First-principles data

Within PBEsol, quasi-harmonic to first order, at constant pressure, AlB2-type ZrB2 in P6/mmm is found to have a heat capacity at constant pressure at 300 K by PBEsol of 48.6 J/(mol K). In experiments on ZrB2 (P6/mmm), the heat capacity is 48.37 J/(mol K) (AlB2 type, 298 K).
tetragonal AlGe3Si6 in No. 119 was studied in PBEsol, quasi-harmonic to first order, at constant pressure, where its heat capacity at constant pressure at 300 K by PBEsol equals 214 J/(mol K).
KB6 in Pm-3m was studied in PBEsol, quasi-harmonic to first order, at constant pressure, where its heat capacity at constant pressure at 300 K by PBEsol equals 106.4 J/(mol K).
Within PBEsol, quasi-harmonic to first order, at constant pressure, with the electrons' part, if any, tetragonal NbZrSi in No. 139 is found to have a heat capacity at constant pressure at 300 K by PBEsol of 68.7 J/(mol K).
Within PBEsol, quasi-harmonic to first order, at constant pressure, with the electrons' part, if any, hexagonal NiDy2As2 in No. 194 is found to have a heat capacity at constant pressure at 300 K by PBEsol of 121.5 J/(mol K).
Within PBEsol, quasi-harmonic to first order, at constant pressure, monoclinic TaAcO4 in No. 15 is found to have a heat capacity at constant pressure at 300 K by PBEsol of 120.0 J/(mol K).
orthorhombic TcZrY2 in No. 62 was studied in PBEsol, quasi-harmonic to first order, at constant pressure, with the electrons' part, if any, where its heat capacity at constant pressure at 300 K by PBEsol equals 99.2 J/(mol K).
Within PBEsol, quasi-harmonic to first order, at constant pressure, with the electrons' part, if any, hexagonal Ho2SbTe in No. 187 is found to have a heat capacity at constant pressure at 300 K by PBEsol of 99.6 J/(mol K).
hexagonal Zr5Ge3B in No. 193 was studied in PBEsol, quasi-harmonic to first order, at constant pressure, with the electrons' part, if any, where its heat capacity at constant pressure at 300 K by PBEsol equals 209.7 J/(mol K).
Within PBEsol, quasi-harmonic to first order, at constant pressure, with the electrons' part, if any, orthorhombic SnZr3 in No. 63 is found to have a heat capacity at constant pressure at 300 K by PBEsol of 99.6 J/(mol K).
trigonal TaZr2CN2 in No. 164 was studied in PBEsol, quasi-harmonic to first order, at constant pressure, where its heat capacity at constant pressure at 300 K by PBEsol equals 120.0 J/(mol K).
Within PBEsol, quasi-harmonic to first order, at constant pressure, with the electrons' part, if any, hexagonal Pb3NiY5 in No. 193 is found to have a heat capacity at constant pressure at 300 K by PBEsol of 226.8 J/(mol K).
Within PBEsol, quasi-harmonic to first order, at constant pressure, orthorhombic Os4BaKP4 in No. 65 is found to have a heat capacity at constant pressure at 300 K by PBEsol of 229 J/(mol K).
Within PBEsol, quasi-harmonic to first order, at constant pressure, with the electrons' part, if any, trigonal PdMgBiRbO6 in No. 149 is found to have a heat capacity at constant pressure at 300 K by PBEsol of 198 J/(mol K).
Within PBEsol, quasi-harmonic to first order, at constant pressure, with the electrons' part, if any, Lu5Re2C7 in Cmmm is found to have a heat capacity at constant pressure at 300 K by PBEsol of 269 J/(mol K).
tetragonal In4La3Ge in No. 140 was studied in PBEsol, quasi-harmonic to first order, at constant pressure, with the electrons' part, if any, where its heat capacity at constant pressure at 300 K by PBEsol equals 202.4 J/(mol K).
tetragonal W4K3O12 in No. 123 was studied in PBEsol, quasi-harmonic to first order, at constant pressure, where its heat capacity at constant pressure at 300 K by PBEsol equals 372 J/(mol K).
hexagonal BePt3Sc3Si2 in No. 189 was studied in PBEsol, quasi-harmonic to first order, at constant pressure, where its heat capacity at constant pressure at 300 K by PBEsol equals 206.1 J/(mol K).
Within PBEsol, quasi-harmonic to first order, at constant pressure, Pd2Cd2In in P4/mbm is found to have a heat capacity at constant pressure at 300 K by PBEsol of 124.5 J/(mol K).
Within PBEsol, quasi-harmonic to first order, at constant pressure, with the electrons' part, if any, skutterudite RhSb3 is found to have a heat capacity at constant pressure at 300 K by PBEsol of 96.0 J/(mol K).
Within PBEsol, quasi-harmonic to first order, at constant pressure, with the electrons' part, if any, cubic In4Sb3Te in No. 215 is found to have a heat capacity at constant pressure at 300 K by PBEsol of 196.0 J/(mol K).
Ti4MoC4N in R-3m was studied in PBEsol, quasi-harmonic to first order, at constant pressure, with the electrons' part, if any, where its heat capacity at constant pressure at 300 K by PBEsol equals 181 J/(mol K).
Within PBEsol, quasi-harmonic to first order, at constant pressure, with the electrons' part, if any, trigonal SnNbScB2 in No. 156 is found to have a heat capacity at constant pressure at 300 K by PBEsol of 98.0 J/(mol K).
Within PBEsol, quasi-harmonic to first order, at constant pressure, with the electrons' part, if any, rhombohedral GaGe2Sb in No. 160 is found to have a heat capacity at constant pressure at 300 K by PBEsol of 94.8 J/(mol K).